Calculated properties

tantalum tungsten osmium boride Ta4WOsB4 (P4/m, #83) by PBE → computed band-gap energy 0.00 eV
Mo1 O6 Sb2 (Fmm2, #42) by HSE06 → computed band-gap energy 3.08 eV
lithium copper antimonide Li2CuSb (F-43m, #216), uniaxially strained by +1% along [111] by PBE0 → computed band-gap energy 1.43 eV
RbTlPbS2 (P21/m) by HSE06 → computed band-gap energy 1.43 eV
thallium iron oxide Tl3Fe5O9 (C2, #5) by r²SCAN → computed band-gap energy 0.78 eV
Cl2 Cu5 Fe3 S6 (P-4m2, #115) by r²SCAN → computed band-gap energy 0.27 eV
molybdenum titanium telluride MoTiTe4 (P4/mmm, #123), +1.5% (001) biaxial strain by r²SCAN → computed band-gap energy 0.00 eV
lithium barium indium arsenide LiBaInAs2 (Cmc2_1, #36) by HSE06 → computed band-gap energy 0.95 eV
cobalt nickel hydride Co9NiH2 (R-3m, #166) by r²SCAN → computed band-gap energy 0.00 eV
6H-silicon carbide (P6_3mc, #186), +1.6% (11-20) biaxial strain by HSE06@PBE → computed band-gap energy 2.79 eV; vs observed: unstrained SiC (6H, P63mc): band gap = 3.03 eV (0 K, indirect)
cesium thallium oxide CsTlO2 (C2/c, #15) by r²SCAN → computed band-gap energy 2.06 eV
half-Heusler HfNiSi by GW (G0W0@PBE) → computed band-gap energy 1.32 eV